Computed values

Formula  Space group  System  Functional  Result
C6H16O14  P-1  at 8 GPa  r2SCAN+D3(BJ)  hole conductivity effective mass (directional harmonic mean) 1.885 m_0
NaLiBe2Sb2  P-3m1  -  GGA-PBEsol  hole conductivity effective mass (directional harmonic mean) 0.299 m_0; arithmetic mean of the Voigt and Reuss shear moduli 24.55 GPa; E_Hill 60.82 GPa; elastic stiffness constant C11 122.5 GPa; elastic stiffness constant C12 23.67 GPa
SrMgO4  C2  biaxial ε∥ = +1%, (100) plane  r²SCAN  hole conductivity effective mass (directional harmonic mean) 1.813 m_0; median optical excitation energy 10.09 eV; E_strained − E_unstrained 1.224 meV atom⁻¹; average in-plane normal stress (+ tensile, − compressive) 1.923 GPa
Lu2Pt2O7  Fd-3m  -3.6% equibiaxial strain in (111), other strain components zero  mBJ  hole conductivity effective mass (directional harmonic mean) 1.691 m_0